Computed values

1. rhombohedral NaBa3PdO6 (space group No. 167): r2SCAN formation energy per atom -2.06 eV atom⁻¹